DFT results

Crystal; Space group; Method; Result
NbBaO₃F; Cmc2₁, No. 36; r2SCAN meta-GGA; "volume of the conventional unit cell 364.3 Å³; number of formula units Z 4; volume per atom 15.18 Å³"
Sn₄CuAuPd₂; P3̄m1, No. 164; PET-MAD-S 1.6 (machine-learned potential); unit cell volume (8 atoms) 163.5 Å³
Mg3Zn3S5Se; P3m1; GGA-PBEsol; unit cell volume (Z = 1) 256.7 Å³
NiCa₃; Pnma, No. 62; GGA-PBE; "volume of the unit cell 484.0 Å³; number of formula units Z 4"
Ag3Au2Zn8; R-3m; r2SCAN meta-GGA; "volume of the conventional unit cell (hexagonal axes) 624.0 Å³; number of formula units Z 3"
AlAgTa; Imma, No. 74; HSE06 hybrid DFT; "cell volume V 195.7 Å³; number of atoms in the cell 12"
LiCaMg3N3; R3m; r2SCAN+rVV10; "volume of the unit cell (hexagonal axes) 286.6 Å³; number of atoms in the cell 24"
EuGe; Cmcm; r2SCAN+rVV10; unit cell volume (8 atoms) 205.3 Å³
In3Ga2As2P3; R3m; HSE06 hybrid DFT; "volume of the conventional unit cell (hexagonal axes) 738.2 Å³; number of formula units Z 3"
Ga₅CoSc; P4/mmm, No. 123; GGA-PBEsol; "unit-cell volume 108.7 Å³; number of atoms in the cell 7"
AlTe; C2/m; r2SCAN+rVV10; "unit cell volume 250.9 Å³; number of atoms in the cell 8"
Al₆CuCo₃; P3m1, No. 156; GGA-PBEsol; volume of the unit cell (10 atoms) 136.6 Å³
Ba8ZnGa2; C2/m; GGA-PBEsol; "unit cell volume 878.4 Å³; number of atoms in the cell 22; volume per atom 39.93 Å³"
Sn₂MgCaP₄; I4̄, No. 82; r2SCAN meta-GGA; "unit cell volume 430.3 Å³; number of formula units Z 2"
Al₃InZn₂O₈; R3̄m, No. 166; GGA-PBEsol; "volume of the conventional unit cell (hexagonal axes) 431.6 Å³; number of formula units Z 3; volume per atom 10.28 Å³"
HfTi2NiSi4; Pm; PET-OMat-S (machine-learned potential); "cell volume 119.0 Å³; number of formula units Z 1"
L12 Cu₃Au; Pm3̄m, No. 221; r2SCAN meta-GGA; volume of the unit cell (Z = 1) 52.23 Å³
Hf₃ZrO₈; Immm, No. 71; GGA-PBEsol; unit cell volume (24 atoms) 298.4 Å³
ZrVGe; I4/mmm; SevenNet-0 (machine-learned potential); "volume of the unit cell 205.2 Å³; number of formula units Z 4"
ZrGeSi₂O₈; C2/m, No. 12; MS2; "cell volume 226.3 Å³; number of formula units Z 2"
Cu2Br3Cl; Pm; rVV10; "unit cell volume 148.1 Å³; number of atoms in the cell 6"
AlTi₃C₂ MAX phase; -; PET-OMat-S (machine-learned potential); "unit-cell volume 153.3 Å³; number of formula units Z 2; volume per atom 12.77 Å³"
Mo₁₅Se₁₉; P6₃/m, No. 176; r2SCAN meta-GGA; unit cell volume (68 atoms) 1583 Å³
rock-salt InN; -; WC; "volume of the conventional unit cell (Z = 4) 100.5 Å³; volume per atom 12.56 Å³"